Calculated properties

| Crystal | Space group | Theory | Result |
|---|---|---|---|
| Ca<sub>3</sub>Al<sub>2</sub>Ge<sub>2</sub> | Immm, No. 71 | r²SCAN | volume of the conventional unit cell (Z = 2) 347.3 Å³ |
| BaCoTeO<sub>6</sub> | C2, No. 5 | r2SCAN+U | volume of the unit cell (Z = 2) 259.2 Å³; volume per atom 14.40 Å³ |
| ZnInGaTeSe<sub>3</sub> | P1, No. 1 | r2SCAN+rVV10 | unit cell volume 189.8 Å³; number of atoms in the cell 7 |
| Sr<sub>2</sub>Cd<sub>2</sub>P<sub>3</sub> | C2/m, No. 12 | r²SCAN | volume of the conventional unit cell 686.0 Å³; number of atoms in the cell 28; volume per atom 24.50 Å³ |
| zincblende ZnSe | - | MACE-MPA-0+D3(BJ) (machine-learned potential) | volume of the unit cell (8 atoms) 182.6 Å³ |
| Rb<sub>2</sub>PdS<sub>2</sub> | Immm, No. 71 | LDA | conventional cell volume 245.8 Å³; number of atoms in the cell 10 |
| Sc<sub>3</sub>AlTe<sub>6</sub> | R-3, No. 148 | r²SCAN | volume of the conventional unit cell (hexagonal axes, Z = 3) 876.8 Å³ |
| Ca<sub>2</sub>Ag | I4/mcm, No. 140 | r2SCAN+SOC | cell volume V 372.5 Å³; number of formula units Z 4; volume per atom 31.04 Å³ |